amorphous SiO2/largely crystalline HfO2 with a layer of Y-Lu oxide containing 75% Y and 25% Lu was studied in r²SCAN (remark: a learned potential made the glass), where its gate threshold voltage shift equals -0.288 V, its thickness gain equals 2.543 Å and its energy per cation relative to the crystalline oxide equals -0.027 eV.